HSE06 gives Si₃As₂O₉ in P6₃/m a computed smallest valence-to-conduction band separation at the same k-point of 6.65 eV.
r²SCAN with the coupling to phonons predicts that AlSc₃B in Pm-3m (spin-orbit: if heavy) has a Sommerfeld coefficient γ (r2SCAN, SOC-corrected where applicable) of 21.55 mJ/(mol K²).
rVV10 predicts that WV3S8 in P-6m2 has a lowest zone-centre optic mode frequency (negative when imaginary) of 17.61 1/cm.
HSE06 + spin-orbit coupling gives p-type conduction in hexagonal Al₄SiC₄ a Seebeck coefficient (1e+18 cm⁻³ doping, 900 K) of 766 uV/K, a Seebeck coefficient (1e+19 cm⁻³ doping, 900 K) of 567 uV/K, a Seebeck coefficient (1e+20 cm⁻³ doping, 900 K) of 368 uV/K and a Seebeck coefficient (1e+21 cm⁻³ doping, 900 K) of 168 uV/K.